DFT results

Calculations on BaLuF$_{5}$ (space group C2/c) with r2SCAN yield an electric field gradient V$_{zz}$ at Ba of 5.22 ×10²¹ V/m², a barium electric field gradient (EFG) asymmetry parameter of 0.88, a magnitude of e²qQ/h at the Ba site of 29.8 MHz, a position of the highest-frequency peak in the barium NQR spectrum of 16.7 MHz, an electric field gradient V$_{zz}$ at Lu of -11.6 ×10²¹ V/m² and a lutetium electric field gradient (EFG) asymmetry parameter of 0.75. With r2SCAN, we obtain for Mg$_{2}$Rh$_{2}$Ge (space group P4/mbm) an electric field gradient V$_{zz}$ at Mg of 1.84 ×10²¹ V/m², a magnesium electric field gradient (EFG) asymmetry parameter of 0.56, a magnitude of e²qQ/h at the Mg site of 8.87 MHz, a position of the highest-frequency peak in the magnesium NQR spectrum of 2.52 MHz, an electric field gradient V$_{zz}$ at Rh of 3.90 ×10²¹ V/m² and a rhodium electric field gradient (EFG) asymmetry parameter of 0.58. With r2SCAN, we obtain for Ba$_{2}$Fe$_{2}$Ge$_{2}$N (space group C2/m) an electric field gradient V$_{zz}$ at Ba of 3.09 ×10²¹ V/m², a barium electric field gradient (EFG) asymmetry parameter of 0.51, a magnitude of e²qQ/h at the Ba site of 17.7 MHz, a position of the highest-frequency peak in the barium NQR spectrum of 9.20 MHz, an electric field gradient V$_{zz}$ at Fe of -4.22 ×10²¹ V/m² and an iron electric field gradient (EFG) asymmetry parameter of 0.27. Calculations on ScMoFe$_{4}$ (space group F$\bar{4}$3m) with r2SCAN yield an electric field gradient V$_{zz}$ at Sc of 0.00 ×10²¹ V/m², an electric field gradient V$_{zz}$ at Mo of 0.00 ×10²¹ V/m², an electric field gradient V$_{zz}$ at Fe of -6.09 ×10²¹ V/m² and an iron electric field gradient (EFG) asymmetry parameter of 0.00. With r2SCAN, we obtain for Sr$_{2}$Pt$_{3}$CuSb$_{4}$ (space group P$\bar{4}$m2) an electric field gradient V$_{zz}$ at Sr of 1.44 ×10²¹ V/m², a strontium electric field gradient (EFG) asymmetry parameter of 0.89, a magnitude of e²qQ/h at the Sr site of 10.6 MHz, a position of the highest-frequency peak in the strontium NQR spectrum of 1.65 MHz, an electric field gradient V$_{zz}$ at Cu of -0.93 ×10²¹ V/m² and a copper electric field gradient (EFG) asymmetry parameter of 0.00. With r2SCAN, we obtain for NaMgAlCl$_{6}$ (space group P$\bar{3}$1c) an electric field gradient V$_{zz}$ at Na of -0.22 ×10²¹ V/m², a sodium electric field gradient (EFG) asymmetry parameter of 0.00, a magnitude of e²qQ/h at the Na site of 0.558 MHz, a position of the highest-frequency peak in the sodium NQR spectrum of 0.279 MHz, an electric field gradient V$_{zz}$ at Mg of 0.26 ×10²¹ V/m² and a magnesium electric field gradient (EFG) asymmetry parameter of 0.00. Calculations on Sc$_{3}$P (space group Pnma) with r2SCAN yield an electric field gradient V$_{zz}$ at P of -2.18 ×10²¹ V/m² and a phosphorus electric field gradient (EFG) asymmetry parameter of 0.02. Calculations on Ru2Rh4Pd (space group R-3m) with r2SCAN yield an electric field gradient V$_{zz}$ at Ru of 1.55 ×10²¹ V/m², a ruthenium electric field gradient (EFG) asymmetry parameter of 0.00, a magnitude of e²qQ/h at the Ru site of 17.2 MHz, a position of the highest-frequency peak in the ruthenium NQR spectrum of 5.17 MHz, an electric field gradient V$_{zz}$ at Pd of 2.63 ×10²¹ V/m² and a palladium electric field gradient (EFG) asymmetry parameter of 0.00. Calculations on C4H12Cu2F4N2O4 (space group C2/c) with r2SCAN+rVV10 yield an electric field gradient V$_{zz}$ at N of -9.56 ×10²¹ V/m², a nitrogen electric field gradient (EFG) asymmetry parameter of 0.49, a magnitude of e²qQ/h at the N site of 4.73 MHz, a position of the highest-frequency peak in the nitrogen NQR spectrum of 4.12 MHz, an electric field gradient V$_{zz}$ at Cu of -19.9 ×10²¹ V/m² and a copper electric field gradient (EFG) asymmetry parameter of 0.09. Calculations on Ca$_{3}$PtO$_{6}$ (space group R$\bar{3}$) with r2SCAN yield an electric field gradient V$_{zz}$ at Ca of -1.86 ×10²¹ V/m², a calcium electric field gradient (EFG) asymmetry parameter of 0.26, a magnitude of e²qQ/h at the Ca site of 1.84 MHz and a position of the highest-frequency peak in the calcium NQR spectrum of 0.391 MHz. With r2SCAN, we obtain for Y$_{3}$SiN (space group Cmcm) an electric field gradient V$_{zz}$ at Si of 2.53 ×10²¹ V/m², a silicon electric field gradient (EFG) asymmetry parameter of 0.25, an electric field gradient V$_{zz}$ at N of 0.78 ×10²¹ V/m², a nitrogen electric field gradient (EFG) asymmetry parameter of 0.94, a magnitude of e²qQ/h at the N site of 0.388 MHz and a position of the highest-frequency peak in the nitrogen NQR spectrum of 0.382 MHz. Calculations on LaY$_{2}$MgN (space group P4/mmm) with r2SCAN yield an electric field gradient V$_{zz}$ at Mg of -0.42 ×10²¹ V/m², a magnesium electric field gradient (EFG) asymmetry parameter of 0.00, a magnitude of e²qQ/h at the Mg site of 2.03 MHz, a position of the highest-frequency peak in the magnesium NQR spectrum of 0.610 MHz, an electric field gradient V$_{zz}$ at N of -0.87 ×10²¹ V/m² and a nitrogen electric field gradient (EFG) asymmetry parameter of 0.00. With r2SCAN+rVV10, we obtain for TlAuPuSe$_{3}$ (space group Cmcm) an electric field gradient V$_{zz}$ at Tl of -6.07 ×10²¹ V/m² and a thallium electric field gradient (EFG) asymmetry parameter of 0.93. With r2SCAN, we obtain for Mg$_{2}$Ir$_{2}$Zn$_{3}$ (space group C2/m) an electric field gradient V$_{zz}$ at Mg of -1.98 ×10²¹ V/m², a magnesium electric field gradient (EFG) asymmetry parameter of 0.73, a magnitude of e²qQ/h at the Mg site of 9.51 MHz and a position of the highest-frequency peak in the magnesium NQR spectrum of 2.63 MHz. Calculations on YCrF$_{6}$ (space group Fm$\bar{3}$m) with r2SCAN+U yield an electric field gradient V$_{zz}$ at Y of 0.00 ×10²¹ V/m², an electric field gradient V$_{zz}$ at Cr of 0.00 ×10²¹ V/m², an electric field gradient V$_{zz}$ at F of 9.55 ×10²¹ V/m² and a fluorine electric field gradient (EFG) asymmetry parameter of 0.00. Calculations on Cu$_{2}$SbTe (space group P$\bar{6}$m2) with r2SCAN yield an electric field gradient V$_{zz}$ at Cu of -1.05 ×10²¹ V/m², a copper electric field gradient (EFG) asymmetry parameter of 0.00, a magnitude of e²qQ/h at the Cu site of 5.59 MHz, a position of the highest-frequency peak in the copper NQR spectrum of 2.80 MHz, an electric field gradient V$_{zz}$ at Sb of 5.92 ×10²¹ V/m² and an antimony electric field gradient (EFG) asymmetry parameter of 0.00.